Computed values

- Zr4Ni2Al5 (#10): r2SCAN colour CIELAB (L*) 79, colour CIELAB (a*) 0.00, colour CIELAB (b*) 0.00, colour CIELAB (C*) 0.00